crystal	space group	system	theory	remark	result
CuPt-ordered In2AsP	R3m	electrons	r2SCAN + SOC	The undoped crystal's own electrons and holes change the coefficient by 10 μV/K or more up to 10¹⁸ per cm³ at 900 K, and the second set's often at heavier doping and lower temperature too. Those values hang on the gap, and on giving electrons and holes the same relaxation time. r2SCAN usually makes a gap too narrow. HSE06 gives these bands a gap of 0.74 eV	(S²σ/τ)_max at room temperature 0.77 ×10¹⁰ W/(m K² s); (S²σ/τ)_max at T = 600 K 2.2 ×10¹⁰ W/(m K² s); (S²σ/τ)_max at T = 900 K 4.0 ×10¹⁰ W/(m K² s)
calcium nickel arsenide (CaNi2As2)	I4/mmm	-	DFT-r2SCAN	-	Ni quadrupolar coupling constant CQ (absolute value) 6.57 MHz; highest ν_NQR(Ni) 3.28 MHz; electric field gradient Vzz at As 14.8 ×10²¹ V/m²; As quadrupolar asymmetry parameter ηQ 0.00; As quadrupolar coupling constant CQ (absolute value) 112 MHz; highest ν_NQR(As) 55.8 MHz
KRhSe2	R-3m	Sr substituting for K, 1 in 7	DFT-r2SCAN	-	computed max. energy gap near EF 0.940 eV; computed gap between the highest occupied and lowest unoccupied levels 0.000 eV
ordered Hf1.5Zr0.5Si	Fmm2	-	DFT-r2SCAN	-	Re(ε) at 633 nm 4.8; imaginary part of the dielectric function at 633 nm 18